Computed values

GaPtZr [P-62m] / r2SCAN / G: 76.6 GPa / Young modulus: 200 GPa / Poisson's coefficient ν: 0.30 / density ρ: 11.2 g/cm³ / K: 170 GPa / universal elastic anisotropy (AU): 0.26
Al₄Fe₂Mn [R-3m], at 20 GPa / AM05 (remark: doubtful) / average DOS within approximately ±0.4 eV of the Fermi level: 0.854 states/eV per atom / spin polarisation in the vicinity of the Fermi level: -5.35 % / largest atomic spin magnetic moment: 2.493 Bohr magnetons
CrBr₂ [C2/m] / r2SCAN+U+rVV10 shifted to the HSE06 gap / refractive index n (λ → ∞): 1.94 / high-frequency dielectric constant ε∞: 3.75 / real refractive index (589 nm): 1.98 / optical anisotropy Δn in the long-wavelength limit: 0.165 / Δn(589 nm): 0.185 / reciprocal dispersive power: 26
R-3c Zr3O(0001) on P213 RhSi(111) / r2SCAN+rVV10 / work of interfacial separation: 4.87 J m⁻² / shortest distance across the interface: 2.68 angstrom / work function of Zr₃O minus that of RhSi: -0.193 eV